Computed values

Crystal, Symmetry, Functional, Result
At1 O2 Sb1, No. 63, r2SCAN+D3(BJ), volume of the conventional unit cell (Z = 4) 322.9 Å³
I1 Mg2 P1, No. 156, LDA, cell volume 116.0 Å³; number of atoms in the cell 4